Calculated properties

InAsO4 (I41/amd)
functional: GAM
relative permittivity ε_r (electronic contribution, averaged over directions): 3.784
long-wavelength index of refraction (isotropic average): 1.945

KAlBr6 (P1, No. 1)
functional: r2SCAN+rVV10
potassium 3p occupation number per atom: 6.0
K 3p-band center vs. VBM (occupied states): -12.10 eV
aluminum 3p occupation number per atom: 1.6
bromine 4p occupation number per atom: 5.3
Br 4p-band center vs. VBM (occupied states): -1.52 eV

Sc3Ni8Sn (P3m1, No. 156)
functional: DFT (r2SCAN)
EFG V_zz (Sn): -1.73 ×10²¹ V/m²
Sn-site field-gradient asymmetry parameter: 0.00

Y3MgAlS7 (P63, No. 173), hole carriers
functional: r2SCAN with spin–orbit coupling
thermopower at 600 K for a doping level of 1e+18 cm⁻³: 629 μV K⁻¹
thermopower at 600 K for a doping level of 1e+19 cm⁻³: 432 μV K⁻¹
thermopower at 600 K for a doping level of 1e+20 cm⁻³: 243 μV K⁻¹
thermopower at 600 K for a doping level of 1e+21 cm⁻³: 83 μV K⁻¹

C18H14N2S4 (P21/c, No. 14), (100) plane strained biaxially by +1%, remaining dimensions unchanged
functional: HSE06+D3(BJ)
computed band gap: 3.02 eV

K2Rh2NpS6 (C2/m, No. 12)
functional: DFT (r2SCAN)
EFG V_zz (K): -3.34 ×10²¹ V/m²
K-site field-gradient asymmetry parameter: 0.20
absolute value of the nuclear quadrupole coupling constant of potassium: 4.88 MHz
highest nuclear quadrupole resonance frequency of potassium: 2.45 MHz
EFG V_zz (Rh): -0.73 ×10²¹ V/m²
Rh-site field-gradient asymmetry parameter: 0.42

SmTl3 (Pm-3m, No. 221)
functional: DFT (r2SCAN)
remark: 4f moments left out
net spin moment: 0.00 Bohr magnetons per atom

Rb2AgPdF6 (Fm-3m, No. 225)
functional: DFT (r2SCAN)
net spin moment: 0.10 Bohr magnetons per atom